Simulation summary

triclinic ordered MoOI0.5Br1.5 (P1, No. 1)
functional: TM
spin polarisation near the Fermi level: 0.44 %